[HSE] BiAl2Rb2AsH2 (Pm), 1 + 1 superlattice: mean distance from Bi to its 3 nearest neighbours = 2.738 Å, mean distance from As to its 3 nearest neighbours = 2.519 Å